## ZnInON (Pmc21), (010) surface, ending in InO over ZnN
r2SCAN results
outward shift δz of outer In atoms with respect to mid-slab: -0.27 Å
outward shift δz of outer O atoms with respect to mid-slab: -0.09 Å

## lanthanum oxyfluoride (LaOF) (No. 129)
MACE-MPA-0 (machine-learned potential) results
minimum optical phonon frequency ω_min at the Γ point (imaginary modes negative): 75.60 cm⁻¹

## Au4Ge2Si2Y3 (No. 71)
r2SCAN results
Fermi-level DOS projected onto Y 4d orbitals (per eV per Y atom): 0.28
Fermi-level DOS projected onto Au 5d orbitals (per eV per Au atom): 0.062
Fermi-level DOS projected onto Ge 4s orbitals (per eV per Ge atom): 0.008
Fermi-level DOS projected onto Ge 4p orbitals (per eV per Ge atom): 0.075
Fermi-level DOS projected onto Si 3p orbitals (per eV per Si atom): 0.18

## Ga4N5Sc (No. 87)
PBEsol results
minimum optical phonon frequency ω_min at the Γ point (imaginary modes negative): 60.83 cm⁻¹
average high-frequency dielectric constant: 8.849
long-wavelength index of refraction (isotropic average): 2.975
birefringence (ne − no): -0.014

## MgFeSiO4 (Pnma)
r2SCAN+U results
VB1–VB2 splitting in the spin channel of the VBM: 0.00 eV

## Al9Cu2 (No. 14), shear strain of +2.25% between the [010] and [100] directions
r2SCAN results
calculated Eg: 0.00 eV

## Tl3Sc2CrTe6 (C2/m)
r2SCAN+rVV10 results
Fermi-level DOS projected onto Tl 6s orbitals (per eV per Tl atom): 0.019
Fermi-level DOS projected onto Tl 6p orbitals (per eV per Tl atom): 0.061
Fermi-level DOS projected onto Sc 3d orbitals (per eV per Sc atom): 0.059
Fermi-level DOS projected onto Cr 3d orbitals (per eV per Cr atom): 0.42
Fermi-level DOS projected onto Te 5s orbitals (per eV per Te atom): 0.011
Fermi-level DOS projected onto Te 5p orbitals (per eV per Te atom): 0.074

## BCoHO9P2Pb (No. 2)
r2SCAN+U shifted to the HSE06 gap results
long-wavelength refractive index: 1.75
high-frequency dielectric constant: 3.08
index of refraction n for 589 nm light: 1.78
long-wavelength Δn: 0.023
Δn(589 nm): 0.024
V-number: 51

## barium superoxide (Ba(O2)2) (No. 14)
r2SCAN results
remark: without LO-TO splitting
highest phonon wavenumber at q = 0 (without LO–TO splitting): 1235 cm⁻¹

## schafarzikite-type MgO4Sb2, native oxygen interstitial, defect formation energy minimized over growth conditions
r2SCAN with HSE06 band edges results
ΔHf (EF = E_VBM + Eg/2): 1.97 eV

## CY3Zn (No. 221)
r2SCAN results
formation energy from the elements: -0.35 eV per atom

## GaIr2Ni (No. 225)
r2SCAN results
CIELAB lightness: 81
a* value: -1
CIE 1976 b* coordinate: 1
C*ab: 1

## CuPdZn (No. 107)
HSE06 results
remark: doubtful: it relaxed to a cell whose proportions differ from the given one's by over 8%
calculated Eg: 0.00 eV

## Fe3Ni2 (No. 12)
PET-OMat-S (machine-learned potential) results
minimum optical phonon frequency ω_min at the Γ point (imaginary modes negative): 52.23 cm⁻¹

## TiAl (I41/amd)
r2SCAN results
interband part of Im ε(ω) at a photon energy of 3 eV: 13
interband part of Im ε(ω) at a photon energy of 5 eV: 8.5

## As2BaCu2Sr (No. 164)
r2SCAN results
Pugh's ratio B/G: 1.46
longitudinal acoustic velocity: 4.45 km/s
sound velocity vT (shear mode): 2.66 km/s
Debye sound velocity vD: 2.95 km/s
Debye temperature: 306 K
κph,min: 0.66 W/(m·K)

## AlNb2Ti (No. 123)
r2SCAN results
formation energy from the elements: -0.24 eV per atom

## Ca2Cu9Sr (No. 166), (0001) biaxial strain, ε = -2%
PBEsol results
DOS within ~0.4 eV of EF: 0.446 states/eV per atom
ΔE vs. the undeformed cell: 5.256 meV/atom
average in-plane stress (tensile positive): -2.413 GPa

## magnesium thiogallate (MgGa2S4) (No. 166), at a temperature of 600 K
r2SCAN+rVV10 results
a-axis lattice thermal conductivity: 10 W/(m·K)
lattice thermal conductivity along [010]: 10 W/(m·K)
phonon thermal conductivity parallel to c: 1.5 W/(m·K)

## rock-salt hafnium carbide (No. 225)
r2SCAN results
intraband plasma frequency Ωp: 3.7 eV
vF,rms: 0.74 ×10⁶ m/s
ω_log: 39 meV
root-mean-square phonon energy ħω_2 weighted by electron–phonon coupling: 52 meV
product λ⟨ω²⟩ of electron-phonon coupling strength and mean-square phonon energy: 510 meV²
phonon energy at which the cumulative electron-phonon coupling λ(ω) reaches half its total: 58 meV

## AmCl4Li (No. 88)
r2SCAN results
conduction-band density-of-states effective mass: 7.3 m_0
effective density of states for electrons at T = 300 K: 5e+20 cm⁻³
gap to the next-higher conduction band in the same spin channel: 0.00 eV
ΔE from CBM to opposite-spin CBM: 2.68 eV
hole effective mass: 6.8 m_0
density of states effective mass of holes: 6.6 m_0

## Ca6O8Zr (No. 225)
r2SCAN shifted to the HSE06 gap results
long-wavelength refractive index: 1.81
high-frequency dielectric constant: 3.29
index of refraction n for 589 nm light: 1.84
V-number: 43
direct absorption edge (α = 1 μm⁻¹): 6.03 eV
calculated offset of the absorption onset above the band gap: 0.27 eV

## Y2Mn2O7 (Fd-3m)
r2SCAN+U results
shear modulus G: 121 GPa
modulus of elasticity: 304 GPa

## GeMo (No. 63)
PBEsol results
DOS within ~0.2 eV of EF: 0.579 states/eV per atom
Fermi-surface average of vF: 3.573 10⁵ m/s
free-carrier plasma energy averaged over all directions: 3.951 eV
product of resistivity and electron mean free path, averaged over directions: 13.77 10⁻¹⁶ Ω m²